DFT-LDA predicts that orthorhombic Cd₂PbS₄Sn (space group Pmmm, No. 47) has a volume of the conventional unit cell of 172.8 Å³ and a number of formula units Z of 1.
HSE06 hybrid DFT predicts that tetragonal AlIn₂Zr₃ (space group P4/mmm, No. 123) has a volume of the conventional unit cell of 125.7 Å³ and a number of atoms in the cell of 6.
r2SCAN meta-GGA predicts that tetragonal Ga₂Nb₃ (space group P4/mbm, No. 127) has a volume of the conventional unit cell of 167.4 Å³ and a number of formula units Z of 2.
DFT-LDA predicts that tetragonal HfSe₂ (space group P4₂/nmc, No. 137) has a volume of the conventional unit cell of 134.4 Å³, a number of atoms in the cell of 6 and a volume per atom of 22.40 Å³.